crystal; space group; functional; result
ordered AlGaP0.5Sb0.5Bi; No. 5; PET-MAD-S 1.6 (machine-learned potential); "volume of the unit cell 448.5 Å³; number of atoms in the cell 16"
U3Si; No. 140; r2SCAN+rVV10; unit cell volume (16 atoms) 300.6 Å³
BOF; P41; r2SCAN0; volume of the conventional unit cell (Z = 4) 146.4 Å³
CaHgO2; No. 166; DFT (r2SCAN); cell volume V (hexagonal axes, Z = 3) 206.9 Å³
TlCu3O2; No. 164; MACE-MPA-0 (machine-learned potential); volume of the conventional unit cell (6 atoms) 105.5 Å³
Ag8In8SbTe7S7I; P1; HSEsol; "unit cell volume 919.4 Å³; number of formula units Z 1"
Ge13Si; No. 160; Tersoff (force field); unit cell volume (hexagonal axes, Z = 3) 941.9 Å³
TiAlRu; Pmma; DFT (PBEsol); "unit-cell volume 354.9 Å³; number of atoms in the cell 24; volume per atom 14.79 Å³"
La2HgThO6; No. 166; DFT (r2SCAN); "unit cell volume (hexagonal axes) 525.6 Å³; number of formula units Z 3"
RuNi2Pt2Pd; P4mm; PET-OMat-S (machine-learned potential); "volume of the unit cell 81.98 Å³; number of atoms in the cell 6"
Zr4CoNiPt2; No. 6; hybrid DFT (HSE06); "cell volume V (Z = 1) 141.3 Å³; volume per atom 17.66 Å³"
RbLiO; No. 216; DFT (PBEsol); "unit cell volume 221.3 Å³; number of atoms in the cell 12"
Cu; -; CHGNet 0.3.0 (machine-learned potential); volume of the unit cell (4 atoms) 47.32 Å³
C15 ZrZn2; Fd-3m; DFT (PBEsol); "cell volume 385.5 Å³; number of formula units Z 8"
Nb5Te4; I4/m; DFT (PBEsol); conventional cell volume (Z = 2) 383.3 Å³
BaSrBi; No. 44; DFT (PBE); "conventional cell volume 519.9 Å³; number of atoms in the cell 12"
Mg4Zr13O30; No. 1; DFT (r2SCAN); "cell volume V 541.9 Å³; number of atoms in the cell 47"
BaPbCl4; No. 123; r2SCAN-L; "cell volume V 181.9 Å³; number of atoms in the cell 6"
Cu5ZnP; No. 123; DFT (r2SCAN); "volume of the unit cell 87.99 Å³; number of formula units Z 1"
VSiC2; No. 156; MACE-MPA-0 (machine-learned potential); "cell volume V 88.08 Å³; number of formula units Z 2"
A-type Lu2O3; No. 164; PET-OMat-S+D3(BJ) (machine-learned potential); "volume of the conventional unit cell 61.96 Å³; number of formula units Z 1"
Fe4Pd3Pt2; Imm2; DFT (PBEsol); "cell volume V 242.7 Å³; number of formula units Z 2; volume per atom 13.48 Å³"
tetragonal BaNi2P4; -; r2SCAN+rVV10; "cell volume V 243.2 Å³; number of formula units Z 2; volume per atom 17.37 Å³"
GaAlPAs; No. 25; SevenNet-l3i5+D3(BJ) (machine-learned potential); "conventional cell volume 85.54 Å³; number of formula units Z 1"
ZnGa(CN2)N; No. 113; HSE06+D3; "cell volume V 869.0 Å³; number of atoms in the cell 72"
Ti5Pd; No. 10; DFT (PBEsol); "unit cell volume (6 atoms) 95.74 Å³; volume per atom 15.96 Å³"
YbInBr4; No. 10; r2SCAN+rVV10; unit-cell volume (6 atoms) 196.8 Å³
Ga2SbF; No. 166; DFT (PBEsol); "unit-cell volume (hexagonal axes, 12 atoms) 213.3 Å³; volume per atom 17.77 Å³"
parawollastonite-type CdSiO3; -; PBE+D3; "volume of the unit cell 774.0 Å³; number of formula units Z 12; volume per atom 12.90 Å³"
C4F6; No. 166; PET-MAD-S 1.6+D3(BJ) (machine-learned potential); "volume of the unit cell (hexagonal axes, Z = 3) 395.8 Å³; volume per atom 13.19 Å³"
K2CaUTe4; P2/m; r2SCAN+rVV10; unit cell volume (Z = 1) 288.4 Å³
Y2HfZrO7; No. 8; MACE-MPA-0 (machine-learned potential); "volume of the unit cell 368.6 Å³; number of atoms in the cell 22"